Calculated properties

1. AsSc3Se6 (P1): r²SCAN+rVV10 ρ_calc 4.68 g/cm³, cohesive energy per atom 4.67 eV atom⁻¹
2. Cs2InBi3 (R3m): r²SCAN+rVV10 ρ_calc 7.49 g/cm³, cohesive energy per atom 2.35 eV atom⁻¹, density of states at the Fermi level 0.51 per eV per atom
3. cobalt aluminum silicide Co6Al5Si (Cmmm): r²SCAN ρ_calc 6.39 g/cm³, energy relative to competing phases -7 meV/atom, cohesive energy per atom 4.79 eV atom⁻¹, density of states at the Fermi level 0.23 per eV per atom
4. ζ-C3Nb4: r²SCAN ρ_calc 7.742 g/cm³, average nearest-neighbor distance 2.203 Å, lattice parameter a 3.152 Å, lattice parameter c 30.49 Å, average distance d_avg from Nb to the 3 nearest atoms 2.205 Å [observed: a = 3.14, c = 30.1 Å (laitakarite type)]
5. CaCd2SSe2 (Cmc21): r²SCAN+rVV10 ρ_calc 4.31 g/cm³, energy relative to competing phases 139 meV/atom, cohesive energy per atom 3.40 eV atom⁻¹
6. Li2Ca3Pr3Zn4 intermetallic (P4/mmm): r²SCAN ρ_calc 4.18 g/cm³, energy relative to competing phases 18 meV/atom, density of states at the Fermi level 0.67 per eV per atom
7. Ag2GaSbSe4 (I-4): r²SCAN+rVV10 ρ_calc 5.47 g/cm³
8. copper cobalt scandium oxide Cu2CoScO5 (Pc): r²SCAN+U ρ_calc 5.33 g/cm³, energy relative to competing phases 64 meV/atom
9. Bi4Sb2Te3 (P-3m1): r²SCAN+D4 ρ_calc 7.88 g/cm³, energy relative to competing phases 5 meV/atom, density of states at the Fermi level 0.06 per eV per atom
10. Ba3OTe2 (Pnma): r²SCAN ρ_calc 5.09 g/cm³, energy relative to competing phases 40 meV/atom, cohesive energy per atom 4.57 eV atom⁻¹
11. K2MoO3(C2O4)·H2O (P21/c): r²SCAN+U+rVV10 ρ_calc 2.72 g/cm³
12. strontium aluminum tungsten nitride Sr3AlWN5 (P21/c): r²SCAN ρ_calc 5.60 g/cm³, cohesive energy per atom 5.33 eV atom⁻¹
13. Zr3Pd5 intermetallic (P4/mmm): r²SCAN ρ_calc 9.511 g/cm³, average nearest-neighbor distance 2.799 Å, lattice parameter a 3.463 Å, lattice parameter c 11.73 Å, average Zr-site bond length (14 nearest neighbors) 3.046 Å
14. amorphous Ti0.53Nb0.37La0.1O2.135: r²SCAN+rVV10 (remark: a learned potential made the glass) volumetric mass density 4.457 g/cm³, E 94.187 GPa, ⟨CN_cation⟩ 5.812, mean bond distance 2.027 Å, formation energy per atom -3.170 eV atom⁻¹
15. silver scandium sulfide AgSc6S4 (Cmcm): r²SCAN ρ_calc 4.01 g/cm³, energy relative to competing phases -11 meV/atom, cohesive energy per atom 5.14 eV atom⁻¹, density of states at the Fermi level 0.54 per eV per atom
16. BaCa2CdInZn2 (R-3m), 2 + 2 superlattice: r²SCAN ρ_calc 4.556 g/cm³, average nearest-neighbor distance 3.019 Å, lattice parameter a 4.791 Å, lattice parameter c 63.30 Å, average distance d_avg from In to the 3 nearest atoms 2.766 Å, average distance d_avg from Cd to the 3 nearest atoms 2.766 Å
17. Ag2HgSe2SnTe2 (P1), no spin: r²SCAN+rVV10 ρ_calc 6.49 g/cm³, cohesive energy per atom 2.82 eV atom⁻¹
18. amorphous Ge0.26Si0.07Te0.67: r²SCAN+rVV10 (remark: a learned potential made the glass) volumetric mass density 5.147 g/cm³, E 20.240 GPa, ⟨CN⟩ 2.693, mean bond distance 2.642 Å, formation energy per atom 0.048 eV atom⁻¹
19. CNb4PSb2 (P-3m1): r²SCAN ρ_calc 7.830 g/cm³, average nearest-neighbor distance 2.482 Å, lattice parameter a 3.518 Å, lattice parameter c 13.02 Å, average Nb-site bond length (3 nearest neighbors) 2.345 Å
20. Pt2GaSi (P21/m): r²SCAN ρ_calc 13.10 g/cm³, energy relative to competing phases -27 meV/atom, cohesive energy per atom 5.46 eV atom⁻¹, density of states at the Fermi level 0.23 per eV per atom
21. yttrium indium nitride Y3InN (Pm-3m): r²SCAN ρ_calc 5.90 g/cm³, energy relative to competing phases -97 meV/atom, cohesive energy per atom 5.09 eV atom⁻¹, density of states at the Fermi level 0.40 per eV per atom
22. strontium iridium oxide Sr3IrO5 (Pcca): r²SCAN ρ_calc 6.69 g/cm³, energy relative to competing phases 29 meV/atom, cohesive energy per atom 5.32 eV atom⁻¹
23. AlBIn2Sb4 (P-42m): r²SCAN ρ_calc 5.417 g/cm³, average nearest-neighbor distance 2.521 Å, lattice parameter a 6.109 Å, lattice parameter c 6.197 Å, average distance d_avg from In to the 4 nearest atoms 2.803 Å
24. BaHf(PO4)2 (C2/m): r²SCAN+rVV10 ρ_calc 4.80 g/cm³, energy relative to competing phases -13 meV/atom, cohesive energy per atom 6.37 eV atom⁻¹